Calculations on orthorhombic HfTi2C (space group Cmmm, no. 65) with DFT (r2SCAN) yield a density of states within about 0.2 eV of the Fermi level of 0.714 states/eV per atom, a mean Fermi velocity of 3.069 10⁵ m/s, a shear modulus (Hill average) of 75.93 GPa, a Young's modulus (Hill average) of 193.1 GPa, a Poisson's ratio (Hill average) of 0.271 and a longitudinal speed of sound in a polycrystal of 5.637 km/s.
With rev-vdW-DF2, we obtain for HfMoVS6 (space group P312) a density of states within about 0.2 eV of the Fermi level of 0.629 states/eV per atom, a spin polarisation near the Fermi level of -1.43 % and a largest spin moment on one atom of 0.419 μB.
With DFT (PBEsol), we obtain for monoclinic CoSe2 (space group C2/m, no. 12) a density of states within about 0.2 eV of the Fermi level of 0.334 states/eV per atom.
Calculations on VTl2F4 (space group I4/mmm) (+0.8% biaxial strain in the (001) plane) with DFT (PBEsol) yield a density of states within about 0.2 eV of the Fermi level of 0.486 states/eV per atom, a spin polarisation near the Fermi level of 75.31 %, a largest spin moment on one atom of 2.101 μB, an energy relative to the unstrained cell of 0.412 meV/atom and a mean in-plane stress, positive in tension of 0.566 GPa.
With r²SCAN+rVV10+SOC, we obtain for rhombohedral PtCoO2 (space group R-3m, no. 166) (+2.25% shear strain between [1-100] and [0001]) a density of states within about 0.2 eV of the Fermi level of 0.114 states/eV per atom.
Calculations on monoclinic HfZrMo2N4 (space group P2/m, no. 10) with rMS-RPBEl yield a density of states within about 0.2 eV of the Fermi level of 0.287 states/eV per atom.
Calculations on tetragonal Sr2Pd3MgBi4 (space group P-4m2, no. 115) with LDA+SOC (remark: doubtful) yield a density of states within about 0.2 eV of the Fermi level of 0.359 states/eV per atom.
Calculations on monoclinic Co2Cu3Pt3 (space group Pm, no. 6) with DFT (PBEsol) yield a density of states within about 0.2 eV of the Fermi level of 0.911 states/eV per atom, a spin polarisation near the Fermi level of -55.92 % and a largest spin moment on one atom of 1.842 μB.